First-principles data

Compound  Symmetry  Functional  CIELAB lightness L*  a* (CIELAB colour)  CIELAB b*  Chroma in the CIE L*a*b* colour space
Ba2Au6GaGe  Immm  r²SCAN  76  2  11  11
CoNiRh4Ga2  P4/mmm  r²SCAN  81  0.00  0.00  1
La2AuO4  I4/mmm  r²SCAN  36  32  -9  33
NiAgZn4  C2/m  r²SCAN  80  0.00  -2  2
HfMn2B2  I4/mmm  r²SCAN  79  0.00  -1  1
LaRuRhP2  I-4m2  r²SCAN  73  3  -1  4
Mg2VIr3  Cmmm  r²SCAN  81  1  -3  3
Sr2Mg4AgAu3  P-4m2  r²SCAN  90  0.00  0.00  0.00
Ni2IrSn4  C2/m  r²SCAN  77  0.00  4  4
Y8AsP3S4  R-3m  r²SCAN  43  -11  -21  23
Nb2W5  R-3m  r²SCAN  80  1  3  3
CaAu6Al  P4/mmm  r²SCAN  86  1  16  16
TiRhPdAl  I-4m2  r²SCAN  76  1  1  2
Sr6RhIr  Amm2  r2SCAN+rVV10  76  2  2  3
SrZn2In  Pmma  r²SCAN  84  -1  1  1
Y5IrPd2  Pbam  r²SCAN  76  1  17  17